Computed values

MnAgZnIn [P4mm], -2.25% uniaxial strain along [110]
functional: PBEsol+DMFT
calculated band gap: 0.00 eV

Ag4AlGa3S8 [C2]
functional: DFT-HSE06
energy of formation: -0.69 eV per atom

V5As [Cmmm]
functional: DFT-r2SCAN
colour CIELAB (L*): 78
colour CIELAB (a*): 1
colour CIELAB (b*): -1
colour CIELAB (C*): 1

YMoB4 [Pbam]
functional: DFT-r2SCAN
bulk over shear modulus: 1.11
longitudinal sound speed: 9.04 km/s
transverse sound speed: 5.79 km/s
mean sound speed: 6.36 km/s
Debye temperature: 862 K
minimum lattice thermal conductivity: 2.4 W/(m K)

AgSc5S8 [F-43m]
functional: DFT-r2SCAN
highest polar longitudinal frequency: 401 cm-1

Mo4GaSnC2 [P-6m2]
functional: DFT-r2SCAN
field gradient Vzz (Ga): -11.7 ×10²¹ V/m²
field gradient's asymmetry (Ga): 0.00
quadrupole coupling size (Ga): 48.3 MHz
highest NQR line (Ga): 24.2 MHz
field gradient Vzz (Sn): -25.9 ×10²¹ V/m²
field gradient's asymmetry (Sn): 0.00

MgRhBi2 [P-3m1]
functional: DFT-r2SCAN
states at the Fermi level: 0.39 per eV per atom

NbPd2Pt4 [C2/m]
functional: DFT-r2SCAN
states at the Fermi level per eV per atom of its element (Nb 4d): 0.83
states at the Fermi level per eV per atom of its element (Pd 4d): 0.44
states at the Fermi level per eV per atom of its element (Pt 5d): 0.72

Ta3Nb4 [I4/mmm], ε_biax = -0.8% in the (001) plane
functional: AM05
density of states within about 0.2 eV of the Fermi level: 1.490 states/eV per atom

BaBe2CoF8 [C2/m]
functional: r2SCAN+U
energy above hull: 38 meV/atom
density: 3.74 g/cm³

C3H4AgN3 [Pna21]
functional: r2SCAN+rVV10
energy above hull: 216 meV/atom
cohesive energy: 4.53 eV/atom
density: 2.94 g/cm³

PtSi3P2 [P1]
functional: DFT-r2SCAN
strongest Raman line: 330 cm-1
strongest Raman line percent of area: 22
strongest Raman line efficiency: 6200 ×10⁻⁹ per cm per sr
total Raman efficiency: 28000 ×10⁻⁹ per cm per sr
mean electronic permittivity: 16.34

NH4AsO2 [P21/c], electrons
functional: r2SCAN + SOC
highest power factor over relaxation time (300 K): 17 ×10¹⁰ W/(m K² s)
highest power factor over relaxation time (600 K): 39 ×10¹⁰ W/(m K² s)
highest power factor over relaxation time (900 K): 57 ×10¹⁰ W/(m K² s)

cobalt(10-11) [P63/mmc]/YNiSb(110) [F-43m] stack
functional: r2SCAN+rVV10
remark: this method failed a lab check: work of separation
work of separation: 2.84 J/m²

AgSnF6 [P-1]
functional: DFT-r2SCAN
largest spin moment within a sphere: 0.62 μB

Mg2MnWN4 [P63/mmc]
functional: DFT-r2SCAN
density: 7.62 g/cm³
energy above competing phases: 0 meV/atom
cohesive energy: 5.19 eV/atom
states at Fermi level: 0.02 per eV per atom